First-principles data

Formula	Symmetry	Theory	Volume [Å³/atom]
Ga2In2P3As	R3m, no. 160	PBEsol	23.3